Computed values

| Compound | Space group | Functional | Result |
|---|---|---|---|
| NaCuMgS2 | P2/c | r2SCAN shifted to the HSE06 gap | n(0) 2.08; optical permittivity ε_opt 4.34; refractive index at a wavelength of 589 nm 2.17; long-wavelength Δn 0.064; birefringence at 589 nm 0.084; Abbe number 17 |
| YbB4O7 | Pmn2_1 | r2SCAN shifted to the HSE06 gap+SOC | n(0) 1.73; optical permittivity ε_opt 3.01; refractive index at a wavelength of 589 nm 1.75; long-wavelength Δn 0.006; birefringence at 589 nm 0.007; Abbe number 67 |
| BeAl2Po4 | I-4 | r2SCAN+rVV10 shifted to the HSE06 gap | n(0) 3.05; optical permittivity ε_opt 9.32; refractive index at a wavelength of 589 nm 3.55; long-wavelength Δn 0.031; birefringence at 589 nm 0.012; direct absorption edge (α = 1 μm⁻¹) 1.67 eV |
| Ag4CdGe2S7 | Cc | r2SCAN shifted to the HSE06 gap | n(0) 2.50; optical permittivity ε_opt 6.25; refractive index at a wavelength of 589 nm 2.81; long-wavelength Δn 0.062; birefringence at 589 nm 0.135; direct absorption edge (α = 1 μm⁻¹) 1.96 eV |
| C21H14O2Se | P1 | r2SCAN+rVV10 shifted to the HSE06 gap | n(0) 1.91; optical permittivity ε_opt 3.64; refractive index at a wavelength of 589 nm 2.00; long-wavelength Δn 0.332; birefringence at 589 nm 0.428; Abbe number 11 |
| ordered ZnTe0.25Se0.75 | R3m | r2SCAN+rVV10 shifted to the HSE06 gap | n(0) 2.56; optical permittivity ε_opt 6.54; refractive index at a wavelength of 589 nm 2.75; long-wavelength Δn 0.004; birefringence at 589 nm 0.082; direct absorption edge (α = 1 μm⁻¹) 2.20 eV |
| AuSCl | P-1 | r2SCAN+rVV10 shifted to the HSE06 gap | n(0) 2.85; optical permittivity ε_opt 8.14; refractive index at a wavelength of 589 nm 2.86; long-wavelength Δn 1.060; birefringence at 589 nm 0.687; direct absorption edge (α = 1 μm⁻¹) 1.32 eV |
| CaGa2As2 | R-3m | r2SCAN shifted to the HSE06 gap | n(0) 3.46; optical permittivity ε_opt 12.0; refractive index at a wavelength of 589 nm 4.03; long-wavelength Δn 0.232; birefringence at 589 nm 0.089; direct absorption edge (α = 1 μm⁻¹) 0.87 eV |
| KBa2ReN4 | P21 | r2SCAN shifted to the HSE06 gap | n(0) 2.24; optical permittivity ε_opt 5.01; refractive index at a wavelength of 589 nm 2.34; long-wavelength Δn 0.045; birefringence at 589 nm 0.057; Abbe number 15 |
| BaZn2Si2O7 | Cmcm | r2SCAN shifted to the HSE06 gap | n(0) 1.66; optical permittivity ε_opt 2.76; refractive index at a wavelength of 589 nm 1.68; long-wavelength Δn 0.034; birefringence at 589 nm 0.036; Abbe number 60 |
| tin hexaselenohypodiphosphate | Pc | r2SCAN+rVV10 shifted to the HSE06 gap | n(0) 3.07; optical permittivity ε_opt 9.39; refractive index at a wavelength of 589 nm 3.59; long-wavelength Δn 0.036; birefringence at 589 nm 0.192; direct absorption edge (α = 1 μm⁻¹) 2.22 eV |
| K2Sr2TeO6 | C2/m | r2SCAN shifted to the HSE06 gap | n(0) 1.68; optical permittivity ε_opt 2.83; refractive index at a wavelength of 589 nm 1.71; long-wavelength Δn 0.047; birefringence at 589 nm 0.050; Abbe number 40 |